First-principles data

Within DFT-PBEsol, AuBaSb (P63/mmc) is found to have a unit cell volume of 179.9 Å³ and a number of atoms in the cell of 6.

Within DFT-r2SCAN, AlCo2Si (P4/mmm) is found to have a cell volume V of 43.28 Å³ and a number of atoms in the cell of 4.

AgS (F-43m) was studied in DFT-PBE, where its volume of the conventional unit cell equals 184.7 Å³ and its number of formula units Z equals 4.

Hg2Pd (P4/mmm) was studied in DFT-PBEsol, where its cell volume equals 65.31 Å³ and its number of formula units Z equals 1.

Within PET-OMat-S (machine-learned potential), rutile VO2 (P42/mnm) (remark: doubtful: it relaxed to a cell whose proportions differ from the given one's by over 8%) is found to have a unit cell volume of 61.81 Å³ and a number of formula units Z of 2.

Within DFT-r2SCAN, Al3Os2Ca (P4/mmm) is found to have a unit cell volume of 99.30 Å³, a number of atoms in the cell of 6 and a volume per atom of 16.55 Å³.

AuCrF3 (Cm) was studied in r2SCAN+U, where its unit cell volume equals 2355 Å³, its number of atoms in the cell equals 160 and its volume per atom equals 14.72 Å³.

FeAgRb2F6 (Fm-3m) was studied in DFT-r2SCAN, where its unit cell volume equals 648.8 Å³ and its number of atoms in the cell equals 40.

zinc-blende gallium bismuthide (F-43m) was studied in DFT-PBE, where its unit cell volume equals 268.5 Å³ and its number of atoms in the cell equals 8.

Ni4V4NbP4 (I4/m) was studied in DFT-r2SCAN, where its volume of the unit cell equals 313.6 Å³ and its number of formula units Z equals 2.

Within DFT (LDA), Cu3NbTi2 (P3m1) is found to have a cell volume V of 82.29 Å³, a number of atoms in the cell of 6 and a volume per atom of 13.71 Å³.

Na2ZnSnSeTe3 (Cm) was studied in DFT-PBEsol, where its conventional cell volume equals 534.3 Å³ and its number of atoms in the cell equals 16.

Al2Cu2STe3 (C2) was studied in DFT-r2SCAN, where its conventional cell volume equals 397.6 Å³ and its number of formula units Z equals 2.

W2Mo2Te7Se (Pm) was studied in rev-vdW-DF2, where its unit-cell volume equals 311.2 Å³ and its number of formula units Z equals 1.

Within r2SCAN+rVV10, TlCs2Cl3 (P-3m1) is found to have a unit cell volume of 191.0 Å³ and a number of atoms in the cell of 6.

Within r2SCAN+D3(BJ), In3Al2Sb3As2 (R3m) is found to have a conventional cell volume (hexagonal axes) of 890.3 Å³, a number of formula units Z of 3 and a volume per atom of 29.68 Å³.

Within MACE-MPA-0 (machine-learned potential), Co3V (P63/mmc) is found to have a volume of the conventional unit cell (Z = 6) of 263.1 Å³.

SnSi3 (P21/m) was studied in DFT-PBEsol, where its volume of the conventional unit cell equals 183.4 Å³ and its number of formula units Z equals 2.

V2ScLuO8 (I-4) was studied in PET-OMat-S (machine-learned potential), where its unit cell volume equals 268.8 Å³ and its number of formula units Z equals 2.

Within DFT-r2SCAN, HgCdMgS3 (P-4m2) is found to have a volume of the unit cell (Z = 2) of 295.7 Å³.

SrIr2GeSi (I4mm) was studied in DFT-r2SCAN, where its unit cell volume equals 184.2 Å³ and its number of atoms in the cell equals 10.

Within DFT-r2SCAN, Zn2Ba3O5 (Cmcm) is found to have a unit cell volume of 699.6 Å³ and a number of formula units Z of 4.

Within r2SCAN+rVV10, potassium hexafluoroplatinate(IV) (K2PtF6) (P-3m1) is found to have a unit cell volume of 127.4 Å³ and a number of formula units Z of 1.

Within DFT-PBEsol, Ni2Sr2As2N (C2/m) is found to have a unit cell volume (14 atoms) of 255.4 Å³.